Computed values

formula, symmetry, method, remark, result
NaZnMoO4(OH), Pnma, DFT-r2SCAN, -, optical permittivity ε_opt 3.23; ionic part of the relative permittivity 7.02; index of refraction (n) 1.80; double refraction 0.075; below-gap reflectance 0.081; electronic polarisability 11.2 Å³ per formula unit
CaRh₆In₅, "Cmmm, orthorhombic", DFT-r2SCAN, -, average interband ε₂ between 800 and 2500 nm 28
GdRuSi, "P4/nmm, tetragonal", DFT-r2SCAN, -, Gd 5d projected DOS at the Fermi level (states/eV per Gd atom) 0.66; Gd 4f projected DOS at the Fermi level (states/eV per Gd atom) 0.022; Ru 4d projected DOS at the Fermi level (states/eV per Ru atom) 0.38; Si 3p projected DOS at the Fermi level (states/eV per Si atom) 0.23
C₁₆H₂₀CoO₁₀, "P1̄, triclinic", r2SCAN+rVV10, without LO-TO splitting, highest phonon wavenumber at q = 0 (without LO–TO splitting) 3568 cm⁻¹
C₁₀H₁₀N₂O₃, "P1̄, triclinic", r2SCAN+rVV10, -, occupation n_2p per N atom 3.8; occupied N 2p band center relative to the valence band maximum -6.04 eV
R-3m RbNdS2(10-14) on I-42m Cu2ZnSiTe4(110), -, r2SCAN+rVV10, -, ideal work of separation (W_sep) 0.48 J m-2; minimum atom–atom distance between film and substrate 2.20 Å; interfacial dipole shift -1.15 eV
CrZn₂, "C2/m, monoclinic", DFT-r2SCAN, -, net magnetic moment μ 0.00 μB per atom
amorphous Ge39As7Te30Se24, -, r2SCAN+rVV10, a learned potential made the glass, mass density (ρ) 5.058 g cm⁻³; tensile modulus 27.153 GPa; average coordination number 2.853; bond length (mean) 2.554 Å; formation energy -0.036 eV/atom